Computed values

At the r²SCAN, harmonic level, rock-salt CaO in Fm-3m shows a top of the phonon spectrum by r2SCAN of 566 cm⁻¹, a lowest phonon among the waves that double the cell (negative if imaginary) by r2SCAN of 183 cm⁻¹, a ratio of the lowest phonon gap's upper edge to its lower (1 if there is no gap) by r2SCAN of 1 and a harmonic heat capacity per volume at 298 K by r2SCAN of 2.52 MJ/(m³·K).
At the r²SCAN+rVV10 level, C28H28MnN6O12 in P-1 shows a net moment of 0.07 μB/atom.
At the r²SCAN level, a (001)-oriented surface of Hf2Ni3Si4 (hafnium nickel silicide) in #64 (outermost layer a half layer of Ni, subsurface Si) shows an outer atoms move out from slab middle (Ni) of -0.24 Å.
At the r²SCAN level, Y4InGaO (yttrium indium gallium oxide) in #63 shows a states at the Fermi level per eV per atom of its element (Y 4d) of 0.19, a states at the Fermi level per eV per atom of its element (In 5s) of 0.010, a states at the Fermi level per eV per atom of its element (In 5p) of 0.21, a states at the Fermi level per eV per atom of its element (Ga 4s) of 0.008, a states at the Fermi level per eV per atom of its element (Ga 4p) of 0.17 and a states at the Fermi level per eV per atom of its element (O 2p) of 0.018.
According to PBEsol, Sr2SbH in #129 has a calculated smallest direct gap of 1.079 eV.
At the r²SCAN level, Ca4Hg3Cd in R-3m shows a states at the Fermi level of 0.58 per eV per atom.
At the r²SCAN level, V7Si in I4/mmm shows a net moment of 0.00 μB/atom.
According to r²SCAN, Cd2OSe in #62 (remark: without LO-TO splitting) has a top optical phonon of 484 cm-1.
At the HSE06 level, AuVO3 in R-3 shows a density of 7.994 g/cm³, a mean distance to the nearest neighbour of 1.858 Å, a lattice constant a of 4.961 Å, a lattice constant c of 17.30 Å and a mean distance from Au to its 6 nearest neighbours of 2.537 Å.
According to PBEsol, HfPt2Be8 in R3m has a bulk modulus of 153 GPa.
According to r²SCAN+rVV10, K2U2TiSe6 (potassium uranium titanium selenide) in #12 has a spin polarisation of current of 100 %.
According to r²SCAN, the Ca-Mg-Pd-Sn compound Ca2MgPd3Sn4 in #115 has a mean Bader charge (Ca) of 1.43 e, a mean Bader charge (Mg) of 1.51 e, a mean Bader charge (Pd) of -1.04 e and a mean Bader charge (Sn) of -0.32 e.